Crystal & Method & Remark & Result \\
\hline
Mg(10-10) [P6_3/mmc] on Pd4Se(001) [P-42_1c] & r²SCAN+rVV10 & - & work of separation 3.35 J/m^2; shortest nearest-neighbour distance across the interface 2.44 Å; work function difference (Mg minus Pd4Se) -1.17 eV \\
P63mc CdSe(10-10) on Fm-3m SrSe(100) & r²SCAN+rVV10 & - & work of separation 0.447 J/m^2; shortest nearest-neighbour distance across the interface 2.74 Å; dipole-induced potential shift at the interface 1.53 eV \\
MoS2(0001) [P6_3/mmc] on Bi2Al4O9(100) [Pbam], coincidence cell 2 & r²SCAN+rVV10 & - & work of separation 0.146 J/m^2; shortest nearest-neighbour distance across the interface 3.48 Å; dipole-induced potential shift at the interface 0.264 eV \\
InSe(0001) [R3m] on BaZrO3(100) [Pm-3m] & r²SCAN+rVV10 & - & work of separation 0.35 J/m^2; shortest nearest-neighbour distance across the interface 3.22 Å; dipole-induced potential shift at the interface -0.09 eV \\
Os(0001) on TaN(10−11) (ε-TaN structure) & r²SCAN+rVV10 & - & work of separation 3.95 J/m^2; interfacial work of adhesion (bounded above by 2γ of the metal) 3.95 J/m^2; wetting angle θ 85 degrees; equilibrium interfacial distance d_0 1.73 Å \\
Ni3Si(111) [Pm-3m] on Ti3Al(0001) [P6_3/mmc] & r²SCAN+rVV10 & - & work of separation 4.82 J/m^2; shortest nearest-neighbour distance across the interface 2.35 Å; work function difference (Ni3Si minus Ti3Al) 0.75 eV \\
NdS2(100) [P2_1/c] on WSe2(0001) [P6_3/mmc] & r²SCAN+rVV10 & - & work of separation 0.315 J/m^2; shortest nearest-neighbour distance across the interface 3.58 Å; dipole-induced potential shift at the interface 0.0653 eV \\
Mo5Si3(101) [I4/mcm] on Pt3Si(110) [C2/m] & r²SCAN+rVV10 & - & work of separation 4.00 J/m^2; shortest nearest-neighbour distance across the interface 2.40 Å; work function difference (Mo5Si3 minus Pt3Si) -1.23 eV \\
GaAs(110) [F-43m] on CuInS2(101) [I-42d], coincidence cell 2 & r²SCAN+rVV10 & - & work of separation 0.756 J/m^2; shortest nearest-neighbour distance across the interface 2.27 Å; dipole-induced potential shift at the interface -0.418 eV \\
NaHF2(01-12) [R-3m] on ZrO2(100) [Pca2_1], coincidence cell 2 & r²SCAN+rVV10 & - & work of separation 0.913 J/m^2; shortest nearest-neighbour distance across the interface 1.02 Å; dipole-induced potential shift at the interface -0.995 eV \\
AlGaAs2(112) [P-4m2] [zincblende (110)] on RbHgF3(110) [Pm-3m] & r²SCAN+rVV10 & - & work of separation 1.66 J/m^2; shortest nearest-neighbour distance across the interface 1.71 Å; dipole-induced potential shift at the interface 0.03 eV \\
R-3m Ba2NF(01-12) on I-42d CuGaSe2(101) & r²SCAN+rVV10 & - & work of separation 0.577 J/m^2; shortest nearest-neighbour distance across the interface 3.21 Å \\
Co(0001) [P6_3/mmc] on ZnGeO3(0001) [R-3] & r²SCAN+rVV10 & this method failed a lab check: work of separation & work of separation 1.17 J/m^2 \\
P6/mmm LaCu2(10-11) on P42/nmc Nb4O5(101) & r²SCAN+rVV10 & - & work of separation 2.26 J/m^2; shortest nearest-neighbour distance across the interface 1.99 Å; work function difference (LaCu2 minus Nb4O5) -1.28 eV \\
InGaSb2(100) [P-4m2] [zincblende (110)] on ZnTe(110) [F-43m] & r²SCAN+rVV10 & - & work of separation 1.00 J/m^2; smallest atom-to-atom distance between the two slabs 2.60 Å; dipole-induced energy shift at the interface -0.12 eV \\
WC(10-10) [P-6m2] on NaI(100) [Fm-3m] & r²SCAN+rVV10 & this method failed a lab check: work of separation & work of separation 0.32 J/m^2 \\